Simulation summary

| compound | theory | remark | result |
|---|---|---|---|
| junction between Ba0.5Pb0.5TiO3 and potassium tantalate, strained to NdScO3 (001) | a dielectric-dependent hybrid + spin-orbit coupling | - | valence band offset of Ba0.5Pb0.5TiO3 with respect to KTaO3 0.847 eV; computed band gap of Ba0.5Pb0.5TiO3 2.615 eV; computed band gap of KTaO3 3.717 eV |
| junction between gallium arsenide and In0.5Al0.4375Ga0.0625P, strained to GaAs (001) | HSE06 + spin-orbit coupling | - | valence band offset of GaAs with respect to In0.5Al0.4375Ga0.0625P 0.725 eV; computed band gap of GaAs 1.304 eV; computed band gap of In0.5Al0.4375Ga0.0625P 2.197 eV |
| junction between Ge0.875Sn0.125 and Si0.65625Ge0.25Sn0.09375, strained to Ge0.9Sn0.1 (001) | HSE06 + spin-orbit coupling | - | valence band offset of Ge0.875Sn0.125 with respect to Si0.65625Ge0.25Sn0.09375 0.365 eV; computed band gap of Ge0.875Sn0.125 0.280 eV |
| junction between β-Al0.5In0.25Ga1.25O3 and β-Al1.25In0.5Ga0.25O3, strained to β-Ga2O3 (010) | a dielectric-dependent hybrid + spin-orbit coupling | this method failed a lab check: barrier for holes | valence band offset of β-Al0.5In0.25Ga1.25O3 with respect to β-Al1.25In0.5Ga0.25O3 0.231 eV |
| junction between indium phosphide and Hg0.375Zn0.625Se, strained to InP (110) | HSE06 + spin-orbit coupling | - | valence band offset of InP with respect to Hg0.375Zn0.625Se 0.070 eV; computed band gap of InP 1.384 eV; computed band gap of Hg0.375Zn0.625Se 1.080 eV |
| LaScO3/PbZrO3 on PbZrO3(001) | a dielectric-dependent hybrid + spin-orbit coupling | - | valence band offset of LaScO3 with respect to PbZrO3 -0.754 eV; computed band gap of LaScO3 6.038 eV; computed band gap of PbZrO3 3.495 eV |
| junction between In0.5Ga0.5P0.875Sb0.125 and Zn0.125Cd0.875S0.25Se0.75, strained to Zn0.25Mg0.75Se (110) | HSE06 + spin-orbit coupling | - | valence band offset of In0.5Ga0.5P0.875Sb0.125 with respect to Zn0.125Cd0.875S0.25Se0.75 0.751 eV; computed band gap of In0.5Ga0.5P0.875Sb0.125 1.010 eV; computed band gap of Zn0.125Cd0.875S0.25Se0.75 1.557 eV |
| junction between BaTi0.5Ge0.5O3 and potassium niobate, strained to BaTi0.5Ge0.5O3 (001) | a dielectric-dependent hybrid + spin-orbit coupling | - | valence band offset of BaTi0.5Ge0.5O3 with respect to KNbO3 0.114 eV; computed band gap of BaTi0.5Ge0.5O3 4.28 eV; computed band gap of KNbO3 2.93 eV |
| junction between In0.3125Ga0.6875P and zinc selenide, strained to Ge (110) | HSE06 + spin-orbit coupling | - | valence band offset of In0.3125Ga0.6875P with respect to ZnSe 0.501 eV; computed band gap of In0.3125Ga0.6875P 1.93 eV; computed band gap of ZnSe 2.32 eV |
| junction between Ba0.5Pb0.5Sn0.25Ti0.75O3 and Ba0.5Pb0.5SnO3, strained to NdScO3 (001) | a dielectric-dependent hybrid + spin-orbit coupling | - | valence band offset of Ba0.5Pb0.5Sn0.25Ti0.75O3 with respect to Ba0.5Pb0.5SnO3 0.333 eV; computed band gap of Ba0.5Pb0.5Sn0.25Ti0.75O3 2.902 eV; computed band gap of Ba0.5Pb0.5SnO3 3.142 eV |
| junction between β-AlIn0.5Ga0.5O3 and β-Al0.75Ga1.25O3, strained to β-Ga2O3 (001) | a dielectric-dependent hybrid + spin-orbit coupling | this method failed a lab check: barrier for holes | valence band offset of β-AlIn0.5Ga0.5O3 with respect to β-Al0.75Ga1.25O3 0.116 eV |
| MgS0.1875Se0.8125/InP on InP(110) | HSE06 + spin-orbit coupling | - | valence band offset of MgS0.1875Se0.8125 with respect to InP -1.46 eV; computed band gap of MgS0.1875Se0.8125 3.60 eV; computed band gap of InP 1.38 eV |
| KNbO3/SrSnO3 on KTaO3(001) | a dielectric-dependent hybrid + spin-orbit coupling | - | valence band offset of KNbO3 with respect to SrSnO3 0.652 eV; computed band gap of KNbO3 2.902 eV; computed band gap of SrSnO3 4.530 eV |
| BaSnO3/LaInO3 on LaInO3(001) | a dielectric-dependent hybrid + spin-orbit coupling | - | valence band offset of BaSnO3 with respect to LaInO3 -0.551 eV; computed band gap of BaSnO3 3.041 eV; computed band gap of LaInO3 4.780 eV |
| junction between gallium nitride and Al0.375Ga0.625N, strained to GaN (0001) | HSE06 + spin-orbit coupling | this method failed a lab check: barrier for holes | valence band offset of GaN with respect to Al0.375Ga0.625N 0.242 eV |
| junction between potassium tantalate and calcium stannate, strained to SrTiO3 (001) | a dielectric-dependent hybrid + spin-orbit coupling | - | valence band offset of KTaO3 with respect to CaSnO3 0.525 eV; computed band gap of KTaO3 3.854 eV; computed band gap of CaSnO3 5.189 eV |
| ZnO/Mg0.1875Cd0.125Zn0.6875O on ZnO(0001) | HSE06 + spin-orbit coupling | this method failed a lab check: barrier for holes | valence band offset of ZnO with respect to Mg0.1875Cd0.125Zn0.6875O 0.0976 eV |
| junction between yttrium scandate and strontium stannate, strained to KNbO3 (001) | a dielectric-dependent hybrid + spin-orbit coupling | - | valence band offset of YScO3 with respect to SrSnO3 0.777 eV; computed band gap of YScO3 6.505 eV; computed band gap of SrSnO3 4.494 eV |
| junction between β-In0.25Ga1.75O3 and β-Al1.5In0.5O3, strained to β-Ga2O3 (−201) | a dielectric-dependent hybrid + spin-orbit coupling | this method failed a lab check: barrier for holes | valence band offset of β-In0.25Ga1.75O3 with respect to β-Al1.5In0.5O3 0.200 eV |
| junction between aluminum arsenide and In0.4375Al0.5625P, strained to AlAs (001) | HSE06 + spin-orbit coupling | - | valence band offset of AlAs with respect to In0.4375Al0.5625P 0.236 eV; computed band gap of AlAs 1.99 eV; computed band gap of In0.4375Al0.5625P 2.15 eV |
| junction between PbZr0.25Sn0.75O3 and calcium stannate, strained to NdScO3 (001) | a dielectric-dependent hybrid + spin-orbit coupling | - | valence band offset of PbZr0.25Sn0.75O3 with respect to CaSnO3 1.217 eV; computed band gap of PbZr0.25Sn0.75O3 3.371 eV; computed band gap of CaSnO3 4.693 eV |
| junction between barium stannate and lanthanum lutetium oxide, strained to LaLuO3 (001) | a dielectric-dependent hybrid + spin-orbit coupling | - | valence band offset of BaSnO3 with respect to LaLuO3 -0.767 eV; computed band gap of BaSnO3 2.752 eV; computed band gap of LaLuO3 6.562 eV |
| junction between silver tantalate and BiAl0.25Sc0.75O3, strained to AgTaO3 (001) | a dielectric-dependent hybrid + spin-orbit coupling | - | valence band offset of AgTaO3 with respect to BiAl0.25Sc0.75O3 -0.283 eV; computed band gap of AgTaO3 3.324 eV; computed band gap of BiAl0.25Sc0.75O3 3.366 eV |
| junction between lead titanate and sodium antimonate, strained to NaTa0.5Sb0.5O3 (001) | a dielectric-dependent hybrid + spin-orbit coupling | - | valence band offset of PbTiO3 with respect to NaSbO3 2.22 eV; computed band gap of PbTiO3 2.29 eV; computed band gap of NaSbO3 3.66 eV |
| junction between Ba0.5Ca0.5ZrO3 and barium zirconate, strained to Ba0.5Ca0.5ZrO3 (001) | a dielectric-dependent hybrid + spin-orbit coupling | - | valence band offset of Ba0.5Ca0.5ZrO3 with respect to BaZrO3 -0.096 eV; computed band gap of Ba0.5Ca0.5ZrO3 5.555 eV; computed band gap of BaZrO3 5.284 eV |
| junction between gallium nitride and In0.375Ga0.625N, strained to In0.125Ga0.875N (10−10) | HSE06 + spin-orbit coupling | this method failed a lab check: barrier for holes | valence band offset of GaN with respect to In0.375Ga0.625N -0.240 eV |
| junction between ZnS0.125Se0.875 and gallium arsenide, strained to GaAs (110) | HSE06 + spin-orbit coupling | - | valence band offset of ZnS0.125Se0.875 with respect to GaAs -0.988 eV; computed band gap of ZnS0.125Se0.875 2.336 eV; computed band gap of GaAs 1.304 eV |
| junction between YAl0.5Sc0.5O3 and KNb0.5Sb0.5O3, strained to Ba0.5Pb0.5GeO3 (001) | a dielectric-dependent hybrid + spin-orbit coupling | - | valence band offset of YAl0.5Sc0.5O3 with respect to KNb0.5Sb0.5O3 0.277 eV; computed band gap of YAl0.5Sc0.5O3 6.870 eV; computed band gap of KNb0.5Sb0.5O3 5.101 eV |
| junction between In0.5Al0.5As0.875P0.125 and AlP0.4375Sb0.5625, strained to InP (001) | HSE06 + spin-orbit coupling | - | valence band offset of In0.5Al0.5As0.875P0.125 with respect to AlP0.4375Sb0.5625 -0.270 eV; computed band gap of In0.5Al0.5As0.875P0.125 1.506 eV; computed band gap of AlP0.4375Sb0.5625 1.367 eV |
| La0.5Y0.5LuO3/LaSc0.75In0.25O3 on LaSc0.75In0.25O3(001) | a dielectric-dependent hybrid + spin-orbit coupling | - | valence band offset of La0.5Y0.5LuO3 with respect to LaSc0.75In0.25O3 0.415 eV; computed band gap of La0.5Y0.5LuO3 6.440 eV; computed band gap of LaSc0.75In0.25O3 6.370 eV |
| junction between β-Al0.75Ga1.25O3 and β-Al0.5In0.5GaO3, strained to β-Ga2O3 (001) | a dielectric-dependent hybrid + spin-orbit coupling | this method failed a lab check: barrier for holes | valence band offset of β-Al0.75Ga1.25O3 with respect to β-Al0.5In0.5GaO3 -0.238 eV |
| junction between In0.3125Al0.6875As0.125Sb0.875 and AlAs0.4375Sb0.5625, strained to InAs (001) | HSE06 + spin-orbit coupling | - | valence band offset of In0.3125Al0.6875As0.125Sb0.875 with respect to AlAs0.4375Sb0.5625 0.343 eV; computed band gap of In0.3125Al0.6875As0.125Sb0.875 1.295 eV; computed band gap of AlAs0.4375Sb0.5625 1.336 eV |